optPBE-vdW gives V2TaMoS8 (space group Imm2) (remark: another spin order may be lower) a total magnetic moment of 1.75 μB/formula unit.
r2SCAN predicts that α-yttrium dicarbide has a magnetic moment of 0.00 μB per formula unit.
LDA gives MnCl3 (space group P3212) (remark: not the ground state) a magnetic moment of 4.0 μB/formula unit.
optB88-vdW predicts that In<sub>2</sub>NiSc<sub>3</sub> (space group No. 123) (remark: doubtful: a missing or small moment may come from starting with too little spin, or none) has a magnetic moment of 0.01 μB/formula unit.
r²SCAN+rVV10 gives NaCl-type dysprosium monoantimonide (remark: 4f moments left out) a total magnetic moment of 0.00 μB/formula unit.
r²SCAN+U predicts that Na<sub>2</sub>CoAsO<sub>7</sub>C (space group No. 11) has a magnetic moment of 0.00 μB/formula unit.
RPBE gives BiCuCoAg (space group No. 156) (remark: another spin order may be lower) a magnetic moment of 0.97 μB per formula unit.
r2SCAN predicts that Fe3Pd4Al8 (space group Pm-3m) has a magnetic moment of 1.18 μB/formula unit.
r2SCAN predicts that GaNiMnO<sub>4</sub> (space group No. 74) (remark: another spin order may be lower) has a net moment of 6.00 μB per formula unit.
r2SCAN gives Ni2Sb (space group P-3m1) a total spin moment per formula unit of 0.00 μB.
r2SCAN predicts that MnMgO<sub>3</sub> (space group No. 148) has a total magnetic moment of 0.00 μB/formula unit.
r²SCAN+rVV10 predicts that ZnGdCsTe<sub>3</sub> (space group No. 63) has a magnetic moment of 0.00 μB per formula unit.
r2SCAN gives CsCu3Zn2Ti2O10Cl (space group P-3m1) a magnetic moment of 0.00 μB per formula unit.
LDA (VWN) gives L12 MnPt3 (space group Pm-3m) a magnetic moment per formula unit of 4.11 μB.
r2SCAN gives CuCoVO4 (space group Cmcm) a net magnetic moment of 0.00 μB per formula unit.
r2SCAN predicts that Sn<sub>4</sub>Ga<sub>2</sub>Mn<sub>6</sub>Zr (space group No. 191) has a total spin moment per formula unit of 20.39 μB.
r2SCAN predicts that Co<sub>3</sub>MgLa<sub>3</sub>C<sub>3</sub> (space group No. 47) has a magnetic moment of 0.00 μB/formula unit.
r2SCAN gives RhNiFe<sub>6</sub> (space group No. 123) a total spin moment of 18.93 μB/formula unit.
r²SCAN+rVV10 predicts that RhCoBa<sub>2</sub>N<sub>2</sub> (space group No. 164) has a net moment of 0.00 μB per formula unit.
PBEsol predicts that Pt<sub>3</sub>Np<sub>2</sub>Si<sub>4</sub> (space group No. 63) has a net magnetic moment of 0.00 μB per formula unit.
r2SCAN predicts that AgSbTeO<sub>6</sub> (space group No. 163) has a net moment of 0.00 μB per formula unit.
r2SCAN gives TaNb2Be9 (space group R-3m) a magnetic moment of 0.00 μB per formula unit.
r2SCAN gives TiTe<sub>4</sub> (space group No. 124) a magnetic moment of 0.00 μB per formula unit.
r2SCAN gives AuPt<sub>5</sub>K<sub>3</sub> (space group No. 74) a magnetic moment of 0.00 μB/formula unit.
r2SCAN predicts that aluminium orthovanadate (space group No. 82) has a magnetic moment of 0.00 μB per formula unit.
r²SCAN+U gives HfCo<sub>2</sub>ZnO<sub>6</sub> (space group No. 146) a magnetic moment per formula unit of 0.00 μB.
r2SCAN gives Ti9In4C6 (space group P3m1) a magnetic moment per formula unit of 0.00 μB.
r2SCAN predicts that Mg<sub>3</sub>LaSi<sub>8</sub> (space group No. 115) has a total spin moment of 0.00 μB per formula unit.
r²SCAN+U gives FeRb<sub>2</sub>I<sub>2</sub>Br<sub>2</sub> (space group No. 3) (remark: the magnetic order is undecided) a magnetic moment per formula unit of 4.00 μB.
r2SCAN gives Rb5K2Pb8 (space group R-3m) a net moment of 0.96 μB/formula unit.
rVV10 gives FeTaTe<sub>2</sub> (space group No. 156) (remark: another spin order may be lower) a magnetic moment per formula unit of 0.87 μB.
BEEF-vdW gives Co<sub>6</sub>MnTi<sub>2</sub>As<sub>6</sub> (space group No. 148) (remark: another spin order may be lower) a total magnetic moment per formula unit of 5.46 μB.